crystal, space group, case, method, result
KTiS2, No. 164, -, r²SCAN, direction-averaged ρλ 17.43 10⁻¹⁶ Ω m²; product of resistivity and electron mean free path in the ab plane 11.94 10⁻¹⁶ Ω m²; product of resistivity and electron mean free path along the c direction 216.1 10⁻¹⁶ Ω m²; ν (Hill average) 0.248; aggregate compressional wave velocity VP 6.045 km s⁻¹; isotropic aggregate VS 3.500 km s⁻¹
ZrNbSi, No. 156, -, PBEsol, direction-averaged ρλ 12.44 10⁻¹⁶ Ω m²; product of resistivity and electron mean free path in the ab plane 10.56 10⁻¹⁶ Ω m²; product of resistivity and electron mean free path along the c direction 19.33 10⁻¹⁶ Ω m²; ν (Hill average) 0.377; aggregate compressional wave velocity VP 5.284 km s⁻¹; isotropic aggregate VS 2.345 km s⁻¹
VWCS, R3m, -, PBEsol, direction-averaged ρλ 7.402 10⁻¹⁶ Ω m²; product of resistivity and electron mean free path in the ab plane 7.610 10⁻¹⁶ Ω m²; product of resistivity and electron mean free path along the c direction 7.018 10⁻¹⁶ Ω m²; ν (Hill average) 0.318; aggregate compressional wave velocity VP 5.865 km s⁻¹; isotropic aggregate VS 3.030 km s⁻¹
Ta3Mo, No. 123, -, PBEsol, direction-averaged ρλ 4.931 10⁻¹⁶ Ω m²; product of resistivity and electron mean free path in the ab plane 5.086 10⁻¹⁶ Ω m²; product of resistivity and electron mean free path along the c direction 4.648 10⁻¹⁶ Ω m²; ν (Hill average) 0.377; aggregate compressional wave velocity VP 4.407 km s⁻¹; isotropic aggregate VS 1.957 km s⁻¹
ordered Hf0.5Zr0.5N, No. 123, -, r²SCAN, direction-averaged ρλ 6.608 10⁻¹⁶ Ω m²; product of resistivity and electron mean free path in the ab plane 6.610 10⁻¹⁶ Ω m²; product of resistivity and electron mean free path along the c direction 6.604 10⁻¹⁶ Ω m²; ν (Hill average) 0.253; aggregate compressional wave velocity VP 6.835 km s⁻¹; isotropic aggregate VS 3.932 km s⁻¹
NbMo3, P4/mmm, -, r²SCAN, direction-averaged ρλ 7.832 10⁻¹⁶ Ω m²; product of resistivity and electron mean free path in the ab plane 7.757 10⁻¹⁶ Ω m²; product of resistivity and electron mean free path along the c direction 7.986 10⁻¹⁶ Ω m²; ν (Hill average) 0.310; aggregate compressional wave velocity VP 6.328 km s⁻¹; isotropic aggregate VS 3.317 km s⁻¹
RhIrAgCu, No. 156, -, PBEsol, direction-averaged ρλ 7.664 10⁻¹⁶ Ω m²; product of resistivity and electron mean free path in the ab plane 6.764 10⁻¹⁶ Ω m²; product of resistivity and electron mean free path along the c direction 10.44 10⁻¹⁶ Ω m²; ν (Hill average) 0.331; aggregate compressional wave velocity VP 4.842 km s⁻¹; isotropic aggregate VS 2.435 km s⁻¹
NbCuRhAl, No. 99, -, PBEsol, direction-averaged ρλ 9.778 10⁻¹⁶ Ω m²; product of resistivity and electron mean free path in the ab plane 8.137 10⁻¹⁶ Ω m²; product of resistivity and electron mean free path along the c direction 16.38 10⁻¹⁶ Ω m²; ν (Hill average) 0.290; aggregate compressional wave velocity VP 6.065 km s⁻¹; isotropic aggregate VS 3.299 km s⁻¹
AgCuRu, No. 156, -, PBEsol, direction-averaged ρλ 6.679 10⁻¹⁶ Ω m²; product of resistivity and electron mean free path in the ab plane 5.708 10⁻¹⁶ Ω m²; product of resistivity and electron mean free path along the c direction 10.12 10⁻¹⁶ Ω m²; ν (Hill average) 0.354; aggregate compressional wave velocity VP 5.030 km s⁻¹; isotropic aggregate VS 2.389 km s⁻¹
ZrRuN, P4/nmm, on the lattice of ZrWN, PBEsol, direction-averaged ρλ 9.523 10⁻¹⁶ Ω m²; product of resistivity and electron mean free path in the ab plane 6.773 10⁻¹⁶ Ω m²; product of resistivity and electron mean free path along the c direction 50.68 10⁻¹⁶ Ω m²
NbCo2Al, No. 123, -, PBEsol, direction-averaged ρλ 8.118 10⁻¹⁶ Ω m²; product of resistivity and electron mean free path in the ab plane 8.068 10⁻¹⁶ Ω m²; product of resistivity and electron mean free path along the c direction 8.219 10⁻¹⁶ Ω m²; ν (Hill average) 0.294; aggregate compressional wave velocity VP 6.582 km s⁻¹; isotropic aggregate VS 3.556 km s⁻¹
Mo2AsB, No. 187, -, PBEsol, direction-averaged ρλ 14.52 10⁻¹⁶ Ω m²; product of resistivity and electron mean free path in the ab plane 16.12 10⁻¹⁶ Ω m²; product of resistivity and electron mean free path along the c direction 12.10 10⁻¹⁶ Ω m²; ν (Hill average) 0.259; aggregate compressional wave velocity VP 6.988 km s⁻¹; isotropic aggregate VS 3.987 km s⁻¹